DFT results

crystal & symmetry & theory & result \\
\hline
BaIn2Te4 & Cccm & r2SCAN+rVV10 & electron DOS effective mass 0.28 mₑ; effective DOS Nc (T = 300 K) 3.7e+18 cm^-3; splitting between the lowest and second-lowest conduction bands 0.92 eV; hole effective mass mh* 0.84 mₑ; density-of-states mass md* for holes 1.7 mₑ; 300 K effective density of valence-band states NV 5.4e+19 cm^-3 \\
B₁₈CScSi₄ & C2/m, #12 & r²SCAN & electron DOS effective mass 0.78 mₑ; effective DOS Nc (T = 300 K) 1.7e+19 cm^-3; splitting between the lowest and second-lowest conduction bands 0.08 eV; hole effective mass mh* 0.81 mₑ; density-of-states mass md* for holes 2.3 mₑ; 300 K effective density of valence-band states NV 9e+19 cm^-3 \\
RbSrFe2Br8 & P1 & r2SCAN+U+rVV10 & electron DOS effective mass 13 mₑ; effective DOS Nc (T = 300 K) 1.2e+21 cm^-3; energy separation to the next conduction band of the same spin 0.01 eV; hole effective mass mh* 29 mₑ; density-of-states mass md* for holes 12 mₑ; 300 K effective density of valence-band states NV 9.8e+20 cm^-3 \\
Hf₂O₁₂SV₂ & Cc, #9 & r²SCAN & electron DOS effective mass 4.2 mₑ; effective DOS Nc (T = 300 K) 2.1e+20 cm^-3; splitting between the lowest and second-lowest conduction bands 0.10 eV; hole effective mass mh* 4.2 mₑ; density-of-states mass md* for holes 6.2 mₑ; 300 K effective density of valence-band states NV 3.9e+20 cm^-3 \\
calcium magnesium silicide & P2₁/m, #11 & r²SCAN & electron DOS effective mass 0.42 mₑ; effective DOS Nc (T = 300 K) 6.9e+18 cm^-3; splitting between the lowest and second-lowest conduction bands 0.34 eV; hole effective mass mh* 0.37 mₑ; density-of-states mass md* for holes 0.51 mₑ; 300 K effective density of valence-band states NV 9.1e+18 cm^-3 \\
C₁₄H₁₃N₅O₅S & P1̄, #2 & r2SCAN+rVV10 & electron DOS effective mass 11 mₑ; effective DOS Nc (T = 300 K) 8.7e+20 cm^-3; splitting between the lowest and second-lowest conduction bands 0.04 eV; hole effective mass mh* 12 mₑ; density-of-states mass md* for holes 9.3 mₑ; 300 K effective density of valence-band states NV 7.1e+20 cm^-3 \\
Br₆CsInPb & P312, #149 & r2SCAN+rVV10 & electron DOS effective mass 0.98 mₑ; effective DOS Nc (T = 300 K) 2.4e+19 cm^-3; splitting between the lowest and second-lowest conduction bands 1.30 eV; hole effective mass mh* 19 mₑ; density-of-states mass md* for holes 15 mₑ; 300 K effective density of valence-band states NV 1.5e+21 cm^-3 \\
europium fluorochloride & P4/nmm, #129 & r²SCAN & electron DOS effective mass 0.43 mₑ; effective DOS Nc (T = 300 K) 7.1e+18 cm^-3; energy separation to the next conduction band of the same spin 0.72 eV; E_CBM(opposite spin) − E_CBM 0.32 eV; energy separation to the next valence band of the same spin 0.00 eV \\
Ni3TiSn2(PO4)6 & R3 & r2SCAN+U & electron DOS effective mass 6.8 mₑ; effective DOS Nc (T = 300 K) 4.4e+20 cm^-3; energy separation to the next conduction band of the same spin 0.24 eV; E_CBM(opposite spin) − E_CBM 0.00 eV; hole effective mass mh* 12 mₑ; density-of-states mass md* for holes 6.5 mₑ \\
Sr4RhBr5 & C2/m & r2SCAN+rVV10 & electron DOS effective mass 1.8 mₑ; effective DOS Nc (T = 300 K) 6e+19 cm^-3; splitting between the lowest and second-lowest conduction bands 0.61 eV; hole effective mass mh* 0.87 mₑ; density-of-states mass md* for holes 3.3 mₑ; 300 K effective density of valence-band states NV 1.5e+20 cm^-3 \\
LiNa₃Se₆Zr₂ & C2/m, #12 & r²SCAN & electron DOS effective mass 0.85 mₑ; effective DOS Nc (T = 300 K) 2e+19 cm^-3; splitting between the lowest and second-lowest conduction bands 0.22 eV; hole effective mass mh* 0.69 mₑ; density-of-states mass md* for holes 1.4 mₑ; 300 K effective density of valence-band states NV 4e+19 cm^-3 \\
Sr2W3O10 & C2/m & r2SCAN+U & electron DOS effective mass 2.2 mₑ; effective DOS Nc (T = 300 K) 8e+19 cm^-3; energy separation to the next conduction band of the same spin 0.14 eV; hole effective mass mh* 2.1 mₑ; density-of-states mass md* for holes 5.7 mₑ; 300 K effective density of valence-band states NV 3.4e+20 cm^-3 \\
CsSr2PuCl8 & Pmmm & r2SCAN+rVV10 & electron DOS effective mass 11 mₑ; effective DOS Nc (T = 300 K) 8.5e+20 cm^-3; energy separation to the next conduction band of the same spin 0.00 eV; E_CBM(opposite spin) − E_CBM 1.66 eV; hole effective mass mh* 12 mₑ; density-of-states mass md* for holes 8.3 mₑ \\
Bi₂InRb₃ & Ibam, #72 & r2SCAN+rVV10 & electron DOS effective mass 0.095 mₑ; effective DOS Nc (T = 300 K) 7.3e+17 cm^-3; splitting between the lowest and second-lowest conduction bands 0.91 eV; hole effective mass mh* 1.8 mₑ; density-of-states mass md* for holes 3.0 mₑ; 300 K effective density of valence-band states NV 1.3e+20 cm^-3 \\
AsErO₄ & I4₁/amd, #141 & r²SCAN & electron DOS effective mass 0.45 mₑ; effective DOS Nc (T = 300 K) 7.6e+18 cm^-3; splitting between the lowest and second-lowest conduction bands 1.98 eV; hole effective mass mh* 3.1 mₑ; density-of-states mass md* for holes 5.3 mₑ; 300 K effective density of valence-band states NV 3e+20 cm^-3 \\
Cs₂F₄Zn & I4/mmm, #139 & r²SCAN & electron DOS effective mass 0.47 mₑ; effective DOS Nc (T = 300 K) 8e+18 cm^-3; splitting between the lowest and second-lowest conduction bands 1.40 eV; hole effective mass mh* 4.0 mₑ; density-of-states mass md* for holes 19 mₑ; 300 K effective density of valence-band states NV 2.1e+21 cm^-3 \\
BaFe₂GdO₅ & Pmma, #51 & r2SCAN+U & electron DOS effective mass 1.3 mₑ; effective DOS Nc (T = 300 K) 3.6e+19 cm^-3; energy separation to the next conduction band of the same spin 0.32 eV; hole effective mass mh* 10 mₑ; density-of-states mass md* for holes 15 mₑ; 300 K effective density of valence-band states NV 1.4e+21 cm^-3 \\
BCs₃O₁₂Se₃ & P2₁/c, #14 & r²SCAN & electron DOS effective mass 0.99 mₑ; effective DOS Nc (T = 300 K) 2.5e+19 cm^-3; splitting between the lowest and second-lowest conduction bands 0.09 eV; density-of-states mass md* for holes 17 mₑ; 300 K effective density of valence-band states NV 1.7e+21 cm^-3; ΔE(VB1–VB2) 0.00 eV \\
As₄Ca₃ & Fdd2, #43 & r2SCAN+rVV10 & electron DOS effective mass 0.38 mₑ; effective DOS Nc (T = 300 K) 6e+18 cm^-3; splitting between the lowest and second-lowest conduction bands 0.12 eV; hole effective mass mh* 1.3 mₑ; density-of-states mass md* for holes 2.8 mₑ; 300 K effective density of valence-band states NV 1.2e+20 cm^-3 \\
Bi₂CaO₆Te & R3, #146 & r²SCAN & electron DOS effective mass 4.3 mₑ; effective DOS Nc (T = 300 K) 2.2e+20 cm^-3; splitting between the lowest and second-lowest conduction bands 0.47 eV; hole effective mass mh* 1.2 mₑ; density-of-states mass md* for holes 1.3 mₑ; 300 K effective density of valence-band states NV 3.8e+19 cm^-3 \\
CdCl₆CsTl & P312, #149 & r2SCAN+rVV10 & electron DOS effective mass 1.3 mₑ; effective DOS Nc (T = 300 K) 3.8e+19 cm^-3; splitting between the lowest and second-lowest conduction bands 2.42 eV; hole effective mass mh* 10 mₑ; density-of-states mass md* for holes 19 mₑ; 300 K effective density of valence-band states NV 2.1e+21 cm^-3 \\
BaMnSe₂ & P2₁/c, #14 & r2SCAN+rVV10 & electron DOS effective mass 1.8 mₑ; effective DOS Nc (T = 300 K) 6.3e+19 cm^-3; energy separation to the next conduction band of the same spin 0.16 eV; hole effective mass mh* 1.1 mₑ; density-of-states mass md* for holes 2.9 mₑ; 300 K effective density of valence-band states NV 1.2e+20 cm^-3 \\
C₁₀H₁₀N₂S₆ & P1̄, #2 & r2SCAN+rVV10 & electron DOS effective mass 3.7 mₑ; effective DOS Nc (T = 300 K) 1.8e+20 cm^-3; splitting between the lowest and second-lowest conduction bands 0.04 eV; hole effective mass mh* 2.5 mₑ; density-of-states mass md* for holes 2.5 mₑ; 300 K effective density of valence-band states NV 9.8e+19 cm^-3 \\
ordered Ge₀.₄₃₇₅Si₀.₅₆₂₅ & P1, #1 & r²SCAN & electron DOS effective mass 0.72 mₑ; effective DOS Nc (T = 300 K) 1.5e+19 cm^-3; splitting between the lowest and second-lowest conduction bands 0.04 eV; hole effective mass mh* 0.29 mₑ; density-of-states mass md* for holes 0.68 mₑ; 300 K effective density of valence-band states NV 1.4e+19 cm^-3 \\